{"compound": "I6LiMnTi", "space_group": "P312", "method": "PBEsol+DMFT at 600 K, paramagnetic", "DMFT long-time local moment along one axis in the paramagnetic state, maximum over sites [Bohr magnetons]": 4.8}
{"compound": "Cu2NiS8Sn3", "space_group": "R-3m", "system": "double counting: fixed, kelvin: 600", "method": "PBEsol+DMFT at 600 K with a fixed double counting, paramagnetic", "DMFT long-time local moment along one axis in the paramagnetic state, maximum over sites [Bohr magnetons]": 1.2, "largest instantaneous local magnetic moment along one axis from DMFT [Bohr magnetons]": 1.39}